Computed values

burnt lime | Boltzmann equation in r²SCAN+U | off-diagonal share of the phonon thermal conductivity at 300 K in an r2SCAN+U BTE calculation 0.53 % | κ_lat anisotropy ratio (max/min) at 300 K from BTE calculations using r2SCAN with a Hubbard U correction 1.00 | lowest directional κL at 300 K (r²SCAN+U) 28.2 W/mK | mean phonon Γ/ω at 300 K (r2SCAN+U BTE) 1.51 % | r2SCAN+U BTE lattice thermal conductivity κ_lat at 300 K, averaged over x, y and z 28.22 W/mK; vs experimental value: thermal conductivity 14 W/(m K) (ceramic, pore-free)
In2V2O7 (space group C2/m) | Boltzmann equation in r²SCAN+U+rVV10 | off-diagonal share of the phonon thermal conductivity at 300 K in an r2SCAN+U BTE calculation 10.44 % | mean phonon Γ/ω at 300 K (r2SCAN+U BTE) 3.44 %
Rb2VO3 (space group Cmcm) | Boltzmann equation in r²SCAN+U | off-diagonal share of the phonon thermal conductivity at 300 K in an r2SCAN+U BTE calculation 7.52 % | mean phonon Γ/ω at 300 K (r2SCAN+U BTE) 2.97 %